Formula  Space group  Theory  Result
Re3S4Br  P2_1/c  DFT (r2SCAN)  effective mass of holes in the a direction 2.6 m_0; b-axis hole effective mass 13 m_0; effective hole mass along the ab-plane normal 14 m_0
Sr3YbIrO6  R-3c  DFT (r2SCAN)  hole eff. mass (ab plane) 4.3 m_0; mh* (∥ c) 7.8 m_0
Na3NiGa2O6  C2/m  r2SCAN+U  b-axis hole effective mass 12 m_0; hole effective mass at 10° from the normal to the ab plane 18 m_0; valence-band hole effective mass at an angle of 10° to a 30 m_0
InP4N7  Pmn2_1  DFT (r2SCAN)  effective mass of holes in the a direction 1.1 m_0; b-axis hole effective mass 2.1 m_0; mh* (∥ c) 3.6 m_0